First-principles data

Formula	Space group	Theory	Result
ordered Ta0.5Nb1.5Ni	Fmm2	MACE-MPA-0 (machine-learned potential)	volume of the conventional unit cell (24 atoms) 382.7 Å³
Bi2SbTe3	P-3m1	r2SCAN meta-GGA	volume of the conventional unit cell (6 atoms) 195.1 Å³
Ba4HfZrSn2O12	I4/mmm	SevenNet-0 (machine-learned potential)	volume of the conventional unit cell 596.0 Å³; number of formula units Z 2
Hf3Zr3AgSb2	P-62m	mBEEF	volume of the conventional unit cell 192.2 Å³; number of atoms in the cell 9; volume per atom 21.35 Å³
ordered ZrSe0.25S1.75	R3m	GFN1-xTB (tight binding)	volume of the conventional unit cell (hexagonal axes, 36 atoms) 892.8 Å³; volume per atom 24.80 Å³
Ti2PtPd	Cmmm	r2SCAN meta-GGA	volume of the conventional unit cell 122.5 Å³; number of atoms in the cell 8
ordered Ga2.5Al0.5NAs2	P3m1	PET-MAD-S 1.6 (machine-learned potential)	volume of the conventional unit cell (12 atoms) 224.6 Å³
Si5Ge4Sn	Imm2	GAM	volume of the conventional unit cell 463.8 Å³; number of formula units Z 2
cesium potassium lead fluoride (CsKPbF6)	P3m1	vdW-DF3-opt2	volume of the conventional unit cell 161.5 Å³; number of atoms in the cell 9
SmPd4Ag5 intermetallic	P4/mmm	r2SCAN meta-GGA	volume of the conventional unit cell 344.6 Å³; number of formula units Z 2
TiNbCN	P4/mmm	PET-MAD-S 1.6 (machine-learned potential)	volume of the conventional unit cell 42.01 Å³; number of formula units Z 1
Mg3Zn2O5	Immm	rigid-ion Morse (force field)	volume of the conventional unit cell 186.7 Å³; number of formula units Z 2
KAl(SeO4)2	P-3	r2SCAN meta-GGA	volume of the conventional unit cell (Z = 1) 169.7 Å³
lead tin sulfide (Pb3SnS4)	P4/mmm	DFT (PBEsol)	volume of the conventional unit cell (Z = 1) 201.7 Å³
NH3BH3	Cmc21	r2SCAN+D4	volume of the conventional unit cell (32 atoms) 241.0 Å³
Zr3W intermetallic	Immm	PET-OMat-S (machine-learned potential)	volume of the conventional unit cell 168.8 Å³; number of atoms in the cell 8
Pt6Ag2Zn	Fmmm	DFT (PBEsol)	volume of the conventional unit cell (36 atoms) 544.3 Å³; volume per atom 15.12 Å³
TlIn3N4	P3m1	DFT (PBEsol)	volume of the conventional unit cell 127.6 Å³; number of formula units Z 1
palladium selenide (PdSe)	P4_2/m	r2SCAN meta-GGA	volume of the conventional unit cell 320.8 Å³; number of formula units Z 8
scandium manganese aluminum carbide (Sc2MnAlC)	P4/mmm	MACE-MPA-0 (machine-learned potential)	volume of the conventional unit cell (5 atoms) 77.13 Å³; volume per atom 15.43 Å³
GeB2Se5	Cmcm	r2SCAN+rVV10	volume of the conventional unit cell 812.5 Å³; number of atoms in the cell 32
cadmium tin zinc oxide (CdSnZn2O4)	Imm2	SevenNet-0+D3(BJ) (machine-learned potential)	volume of the conventional unit cell (Z = 2) 241.7 Å³; volume per atom 15.11 Å³
Ni2Te3O8	C2/c	PBE+U	volume of the conventional unit cell (52 atoms) 766.5 Å³
niobium manganese silicide (Nb2Mn4Si5)	Ibam	DFT (PBEsol)	volume of the conventional unit cell 547.8 Å³; number of atoms in the cell 44